Simulation summary

When MnP₂O₇ [P2₁] is calculated with r²SCAN+U, the isochoric specific heat capacity (298 K) is 0.668 J/(g K).
We ran r2SCAN on Ba₃Sc₂H₂O₅ [I4/mmm] and found that its isochoric specific heat capacity (298 K) is 0.400 J/(g K).